Within PBE+U, Pb3V2O7 [Ccce] is found to have a total magnetic moment of 0.00 μB/formula unit. TiCoGe [P-62m] was studied in PBEsol, where its total magnetic moment equals 0.15 μB per formula unit. Within HSE06, CdZrO3 [R-3] is found to have a total spin moment of 0.00 μB/formula unit. ScZrP2 [P4/mmm] was studied in r2SCAN, where its net magnetic moment per f.u. equals 0.00 μB. Within r2SCAN, Ti3Co2 [P4/mmm] is found to have a magnetic moment of 1.62 μB per formula unit. calcite-type VBO3 [R-3c] was studied in r2SCAN+U, where its net moment equals 2.0 μB/formula unit. CoSiTe4 [C2/c] was studied in r2SCAN+rVV10, where its net magnetic moment equals 0.00 μB/formula unit. scheelite-type CaWO4 was studied in HSE06, where its magnetic moment equals 0.00 μB per formula unit.